| formula | symmetry | method | remark | result |
|---|---|---|---|---|
| WRuAg2 | Ama2 | vdW-DF-cx | - | density of states N(E) averaged over approximately E_F ± 0.2 eV 0.542 states/eV per atom |
| P21/c La2SiO5(010) on Fm-3m Pt(111), which rearranged | - | r2SCAN+rVV10 | this method missed its lab check | bulk static ε_zz of the film material (z along the film normal) 14.5; clamped-ion bulk permittivity of the film material in the film thickness direction 3.65 |